Calculated properties

| Crystal | Symmetry | System | Functional | Remark | Result |
|---|---|---|---|---|---|
| Sc4RhPt2Ag | R-3m | - | DFT (r2SCAN) | metallic, and in good metals electrons carry most of the heat | K/μ 2.75; longitudinal elastic wave velocity (vl) 4.66 km/s; S-wave velocity VS 2.31 km/s; average acoustic velocity 2.59 km/s; Debye temperature TD 295 K; minimal lattice thermal conductivity (k_min) 0.75 W/(m·K) |
| Al11O15N | P1 | O vacancy (VO), Wyckoff position 1a (0.5, 1.0, 0.25) | DD-RSH-CAM | further charges may be stable | transition level ε(1+/2+) measured from the VBM 3.77 eV; transition level ε(1+/2+) measured down from the CBM 3.98 eV; transition level ε(0/1+) measured from the VBM 4.21 eV; donor ionization energy (0/1+) 3.54 eV |
| TiVGeC | P-3m1 | - | DFT (r2SCAN) | - | magnitude of CQ(V) 0.752 MHz; max. NQR freq. (V) 0.161 MHz; principal EFG component Vzz at the Ge site -19.4 ×10²¹ V/m²; Ge-site field-gradient asymmetry parameter 0.00; magnitude of CQ(Ge) 91.9 MHz; max. NQR freq. (Ge) 15.3 MHz |
| Si6O7Cl10 | P21/m | - | r2SCAN+rVV10 | - | energy above the hull (EAH) 17 meV per atom; cohesive energy 4.89 eV per atom; theoretical density 2.18 g cm⁻³ |
| Zn2SiS4 | I-42m | 300 K | DFT (r2SCAN) | - | third- to second-order force ratio F3/F2 in percent at classical thermal displacements 17; four-phonon scattering as a percentage of all scattering of heat-carrying phonons 11; tunnelling contribution as a percentage of thermal conductivity 1 |
| La3Ag2NiSn3 | P-62m | - | hybrid DFT (HSE06) | - | calculated electronic band gap 0.00 eV |
| Ru5Ge | P2/m | - | DFT (r2SCAN) | - | lowest zone-center optical phonon frequency (negative if imaginary) 52.18 1/cm |
| Dy2V2O7 | Fd-3m | - | DFT (r2SCAN) | - | formation energy -3.27 eV per atom |
| C4H8BNaO4 | C2/c | - | r2SCAN+rVV10 | - | me* (DOS) 2.0 m₀; effective density of states at the conduction band edge at 300 K 7.2e+19 per cm³; gap to the next-higher conduction band 0.59 eV; hole effective mass 3.8 m₀; DOS effective mass m*_DOS (holes) 4.5 m₀; effective density of states in the valence band at 300 K 2.4e+20 per cm³ |
| SrGe2 | P-3m1 | - | vdW-DF2 | - | formation energy -0.53 eV per atom |
| ZrNi4Cd | F-43m | - | DFT (r2SCAN) | - | 400–700 nm absorption cross section per volume of a sphere in water in the small-particle limit 16 μm²/μm³; 700–1350 nm absorption cross section per volume of a sphere in water in the small-particle limit 3.9 μm²/μm³ |
| Pd(NO3)2 | P21/c | electrons | r2SCAN+SOC | The electrons are so heavy that they may hop rather than move in bands, which the calculation assumes | peak relaxation-time-normalized power factor at 300 K 9.6 ×10¹⁰ W/(m K² s); peak relaxation-time-normalized power factor at 600 K 9.3 ×10¹⁰ W/(m K² s); peak relaxation-time-normalized power factor at 900 K 7.8 ×10¹⁰ W/(m K² s) |